First-principles data

## Cd2Zn2MgTe5 (space group P1)
PBEsol results
unit cell volume: 313.5 Å³
number of formula units Z: 1

## Cu3Ba2O5 (space group Cmmm)
r²SCAN results
volume of the conventional unit cell: 298.7 Å³
number of atoms in the cell: 20

## NbTiGe2Si2 (space group C2)
optB88-vdW results
volume of the conventional unit cell: 189.7 Å³
number of atoms in the cell: 12

## MgBe2N2 (space group P-3m1)
TPSS results
unit cell volume (Z = 1): 38.60 Å³

## Cs2AgSbCl6 double perovskite (space group Fm-3m)
PBEsol results
unit cell volume (Z = 4): 1179 Å³

## RhCs3F6 (space group Fm-3m)
PBEsol results
unit cell volume (40 atoms): 842.3 Å³

## PbZnS2O8 (space group P-3)
HSE06 results
cell volume: 155.7 Å³
number of atoms in the cell: 12
volume per atom: 12.98 Å³

## TiBi2SrO6 (space group R32)
r²SCAN results
cell volume (hexagonal axes): 491.1 Å³
number of atoms in the cell: 30

## VHfCAs (space group P63mc)
r²SCAN results
unit cell volume (8 atoms): 109.7 Å³
volume per atom: 13.71 Å³

## ordered Mg0.5Zn0.25Hg0.25Se0.25Te0.75 (space group Pm)
PBEsol results
unit cell volume (8 atoms): 244.7 Å³

## Hf5TaCN5 (space group P3m1)
r²SCAN results
volume of the unit cell (12 atoms): 138.9 Å³
volume per atom: 11.57 Å³

## Ti2HfCN2 (space group I4/mmm)
PBEsol results
cell volume (12 atoms): 124.3 Å³

## Sr2BrCl3 (space group Pn-3m)
r2SCAN+rVV10 results
unit-cell volume: 352.1 Å³
number of formula units Z: 2

## AlInB2Sb3P (space group Pmm2)
r²SCAN results
conventional cell volume (Z = 1): 180.3 Å³

## Hg3Zn5S6Te2 (space group P3m1)
HSE06 results
cell volume: 389.5 Å³
number of formula units Z: 1

## sphalerite-type CdTe
LAK results
conventional cell volume (Z = 4): 299.7 Å³
volume per atom: 37.46 Å³

## ZnPt2 (space group C2/m)
r²SCAN results
conventional cell volume: 175.8 Å³
number of atoms in the cell: 12

## Sn2SiGeO8 (space group C2)
MACE-MPA-0 (machine-learned potential) results
unit-cell volume: 436.5 Å³
number of formula units Z: 2

## Ga5P2Sb3 (space group R3m)
PBEsol results
unit cell volume (hexagonal axes): 751.8 Å³
number of atoms in the cell: 30

## InGa2As3 (space group Cmc21)
SevenNet-l3i5 (machine-learned potential) results
volume of the conventional unit cell (Z = 4): 617.9 Å³

## Pd5CoFe6 (space group P4/mmm)
MACE-MPA-0 (machine-learned potential) results
volume of the unit cell (12 atoms): 163.5 Å³

## LaMnCuC (space group P4/nmm)
r²SCAN results
unit-cell volume: 125.8 Å³
number of atoms in the cell: 8
volume per atom: 15.73 Å³

## Fe2NbLiP2 (space group P4/nmm)
r²SCAN results
unit cell volume (12 atoms): 161.8 Å³

## BaSrNiCu2 (space group Cmcm)
r²SCAN results
conventional cell volume (20 atoms): 506.2 Å³
volume per atom: 25.31 Å³

## Ru3Rh (space group Pmmn)
PBE results
unit-cell volume (8 atoms): 110.5 Å³

## ordered Ta0.5Nb0.5W0.5Mo0.5 (space group P4mm)
PET-OMat-S (machine-learned potential) results
volume of the conventional unit cell (4 atoms): 67.98 Å³

## Rb2TiBr4I2 (space group C2/m)
r²SCAN results
conventional cell volume (Z = 2): 650.0 Å³

## Cu2MgSiSTe3 (space group Cm)
PBE0 results
cell volume (Z = 2): 405.9 Å³

## YH2Cl (space group R-3m)
r2SCAN+rVV10 results
volume of the conventional unit cell (hexagonal axes, 24 atoms): 344.9 Å³

## In4CdAs4S (space group R3m)
PBEsol results
cell volume V (hexagonal axes): 827.3 Å³
number of atoms in the cell: 30
volume per atom: 27.58 Å³

## rock-salt InN (space group Fm-3m)
PBE+rVV10L results
unit cell volume: 103.3 Å³
number of formula units Z: 4

## SmBi2O4Br (space group P4/mmm)
HSEsol results
unit cell volume: 137.2 Å³
number of atoms in the cell: 8